First-principles data

PET-OMAD-S (machine-learned potential) predicts that monoclinic zirconium tantalum carbide (ZrTaC) (C2/m) (remark: without LO-TO splitting) has a highest-frequency Γ mode without LO–TO splitting of 643 cm^-1.
r²SCAN+rVV10 gives amorphous 56.6In2O3–20.4Ga2O3–23HfO2 (mol%) (remark: a learned potential made the glass) a harmonic cV at 100 K of 0.162 kJ/(kg K), a harmonic cV at 150 K of 0.235 kJ/(kg K), a harmonic cV at 200 K of 0.292 kJ/(kg K), a harmonic cV at 250 K of 0.333 kJ/(kg K), a harmonic cV at 300 K of 0.362 kJ/(kg K) and a harmonic cV at 400 K of 0.400 kJ/(kg K).
HSE06+D3 gives RhTe6I3 (R-3c) a theoretical band gap of 1.4 eV.
DFT (r2SCAN) gives tetragonal intermetallic NbPd5Zn (P4/mmm) a V/N of 16 Å³/atom.